Computed values

1. Gd2Ti2O7 (space group C2/m), (010) surface, ending in Gd over 2 O: r2SCAN filled surface-state position with respect to the VB maximum 0.27 eV, directionally averaged tensile surface stress -0.1 N/m
2. BaNdSn2S6 (space group Pmc21), (010) surface, ending in S over S and Ba: r2SCAN (remark: 4f levels left out) filled surface-state position with respect to the VB maximum 0.11 eV, directionally averaged tensile surface stress 0.6 N/m